First-principles data

compound & symmetry & case & theory & result \\
\hline
CaYPd$_5$Si$_2$ & P4/mmm & substitutional Sc impurity at the Y site, substituted fraction x = 1/4 & r²SCAN+SOC & density of states N(E) averaged over approximately E$_F$ ± 0.4 eV 0.446 states/eV per atom \\
3R-Ta$_2$CS$_2$ & R$\bar{3}$m & biaxially strained by +3% in the (0001) plane, cell otherwise fixed & HISS & density of states N(E) averaged over approximately E$_F$ ± 0.2 eV 0.227 states/eV per atom \\